trigonal ordered W0.5Mo0.5S2 [P-3m1], W vacancy defect, Δμ at the growth limit of lowest defect ΔHf by r2SCAN+rVV10 with HSE06 band edges => formation energy with Fermi level in mid gap 3.80 eV
α-BeI2 [Ibam], H interstitial defect, Δμ at the growth limit of lowest defect ΔHf by r2SCAN+rVV10 with HSE06 band edges => formation energy with Fermi level in mid gap 1.51 eV
SrHg2O2Cl2 [P21/c], La on Hg's site, site 4e at 0.4 0.67 0.37, in equilibrium with the phases into which the crystal would decompose by r2SCAN with HSE06 band edges (remark: further charges may be stable) => formation energy with Fermi level in mid gap 0.13 eV
hexagonal AsNa3 [P63/mmc], Na vacancy defect, 4f (1/3, 2/3, z) with z = 0.58, growth limit where the defect's ΔHf is lowest by r2SCAN with HSE06 band edges (remark: further charges may be stable) => formation energy with Fermi level in mid gap 0.71 eV
rhombohedral ordered Cd0.8Zn0.2Te [R3m], Li-on-Zn substitution, Δμ at the growth limit of lowest defect ΔHf by r2SCAN+rVV10 with HSE06 band edges => formation energy with Fermi level in mid gap -0.11 eV
hexagonal O7P2Si [P63/m], Cl-on-O substitution, 12i site at (0.06, 0.33, 0.09), under the growth conditions most favorable for the defect by r2SCAN with HSE06 band edges => formation energy with Fermi level in mid gap 2.54 eV
tetragonal BaTe3 [P-421m], N-on-Te substitution, 4e (0.2, 0.7, 0.5), under optimal growth conditions for forming this defect by r2SCAN+rVV10 with HSE06 band edges => formation energy with Fermi level in mid gap 3.79 eV
tetragonal zircon BiO4V, Pm-on-Bi substitution, Δμ at the growth limit of lowest defect ΔHf by r2SCAN with HSE06 band edges => formation energy with Fermi level in mid gap 0.03 eV
monoclinic O8P2W [C2/m], Cu interstitial defect, Δμ at the growth limit of lowest defect ΔHf by r2SCAN+rVV10 with HSE06 band edges (remark: further charges may be stable) => formation energy with Fermi level in mid gap -0.53 eV
monoclinic ErNaO2 [C2/c], Zr-on-Er substitution, 4e (0, 0.31, 0.25), under optimal growth conditions for forming this defect by r2SCAN with HSE06 band edges (remark: further charges may be stable) => formation energy with Fermi level in mid gap -0.92 eV
cubic ordered ZnTe0.25Se0.75 [P-43m], N-on-Te substitution, Δμ at the growth limit of lowest defect ΔHf by r2SCAN+rVV10 with HSE06 band edges => formation energy with Fermi level in mid gap 1.36 eV
CuAl3P2Se2 [P-4m2], Al on Cu's site, in the growth that favours it most by r2SCAN with HSE06 band edges (remark: further charges may be stable) => formation energy with Fermi level in mid gap 1.24 eV
rhombohedral BeK4P2 [R-3m], S-on-P substitution, Δμ at the growth limit of lowest defect ΔHf by r2SCAN+rVV10 with HSE06 band edges (remark: further charges may be stable) => formation energy with Fermi level in mid gap 0.48 eV
AsGa, Mo interstitial defect, Δμ at the growth limit of lowest defect ΔHf by r2SCAN with HSE06 band edges => formation energy with Fermi level in mid gap 3.80 eV
monoclinic N6Sr5Ti2 [C2/c], C-on-N substitution, 8f site at (0.21, 0.1, 0.43), most favorable growth conditions for the defect by r2SCAN with HSE06 band edges => formation energy with Fermi level in mid gap 2.51 eV
B6O [R-3m], B vacancy, site 18h at 0.16 0.84 0.14, in the growth that favours it most by r2SCAN with HSE06 band edges => formation energy with Fermi level in mid gap 4.72 eV
cubic ordered Mg0.25Hg0.75S [P-43m], Hg vacancy defect, Δμ at the growth limit of lowest defect ΔHf by r2SCAN+rVV10 with HSE06 band edges (remark: further charges may be stable) => formation energy with Fermi level in mid gap 1.90 eV
Tb3WO6(BO3) [P63], interstitial H, in the growth that favours it most by r2SCAN with HSE06 band edges => formation energy with Fermi level in mid gap 0.20 eV
orthorhombic BaCuTe3Y [Cmcm], Cu vacancy defect, Δμ at the growth limit of lowest defect ΔHf by r2SCAN+rVV10 with HSE06 band edges => formation energy with Fermi level in mid gap 0.00 eV
tetragonal BaSe3 [P-421m], S-on-Se substitution, 4e (0.19, 0.69, 0.48), under optimal growth conditions for forming this defect by r2SCAN+rVV10 with HSE06 band edges => formation energy with Fermi level in mid gap 0.07 eV
tetragonal LaNbO4 [I41/a], F-on-O substitution, Δμ at the growth limit of lowest defect ΔHf by r2SCAN with HSE06 band edges => formation energy with Fermi level in mid gap -0.08 eV
InSbO4 [P21/c], Cl on O's site, site 4e at 0.17 0.17 0.37, in the growth that favours it most by r2SCAN with HSE06 band edges (remark: further charges may be stable) => formation energy with Fermi level in mid gap 1.09 eV
monoclinic AgHfKSeTe2 [P21/m], K vacancy defect, Δμ at the growth limit of lowest defect ΔHf by r2SCAN+rVV10 with HSE06 band edges => formation energy with Fermi level in mid gap -0.02 eV
orthorhombic CuMgO4V [Cmcm], Mg vacancy defect, Δμ at the growth limit of lowest defect ΔHf by r2SCAN with HSE06 band edges (remark: further charges may be stable) => formation energy with Fermi level in mid gap 0.66 eV